Simulation summary

cubic nickel disilicide (NiSi₂) [Fm3̄m] was studied in rVV10, where its conventional cell volume (12 atoms) equals 164.6 Å³.
In6Te2SeS12 [I4/m] was studied in r²SCAN, where its unit cell volume (42 atoms) equals 1093 Å³.
Within GGA-PBEsol, BaN2 [C2/c] is found to have a unit-cell volume (12 atoms) of 212.9 Å³.
Within r²SCAN, BaPdIO6 [C2] is found to have a conventional cell volume of 282.1 Å³, a number of atoms in the cell of 18 and a volume per atom of 15.67 Å³.
Within r2SCAN+SOC, SrMgAg2 [R-3m] is found to have a volume of the conventional unit cell (hexagonal axes, 12 atoms) of 314.6 Å³.
Within LDA, trigonal sulphur (S) [P3₁21] (remark: doubtful: it relaxed to a cell whose proportions differ from the given one's by over 8%) is found to have a volume of the unit cell (3 atoms) of 62.20 Å³.
Within r²SCAN, anatase (titania) is found to have a unit cell volume of 137.5 Å³ and a number of formula units Z of 4.
Within r²SCAN, orthorhombic Cs₂HgClBr₃ [Immm] is found to have a cell volume V of 544.2 Å³ and a number of atoms in the cell of 14.